Computed values

- Cu4Mo5O17 (P-1), holes: r2SCAN with spin–orbit coupling (remark: The undoped crystal's own electrons and holes change the coefficient by 10 μV/K or more up to 10¹⁸ per cm³ at 600 K and up to 10²⁰ at 900 K, and the second set's often at heavier doping and lower temperature too. Those values, of which some even have their sign reversed, hang on the gap, and on giving electrons and holes the same relaxation time. r2SCAN usually makes a gap too narrow. HSE06 gives these bands a gap of 1.66 eV; The holes are so heavy that they may hop rather than move in bands, which the calculation assumes) peak thermoelectric power factor per relaxation time at 300 K 2.7 ×10¹⁰ W/(m K² s), peak thermoelectric power factor per relaxation time at 600 K 2.9 ×10¹⁰ W/(m K² s), peak thermoelectric power factor per relaxation time at 900 K 2.9 ×10¹⁰ W/(m K² s)
- NaSn(HPO₄)F (Pnma): r2SCAN+rVV10 electron affinity of an isolated layer 1.25 eV, monolayer thickness excluding van der Waals radii 8.96 angstrom, bulk interlayer spacing 9.28 angstrom, shortest interlayer contact 1.77 angstrom
- TlNiFe₂Cl₈ (Cm): r2SCAN+U+rVV10 hull distance 77 meV atom⁻¹, theoretical density 3.60 g cm⁻³, ΔE_f with SOC -1.031 eV/atom
- Fe₅Ir (Amm2), +0.75% shear, axes [100] and [001]: PBEsol+DMFT long-time d-shell moment in the paramagnet (maximum over sites) 0.512 Bohr magnetons, max. d-shell μ_inst 1.943 Bohr magnetons, quasiparticle mass renormalisation 1.629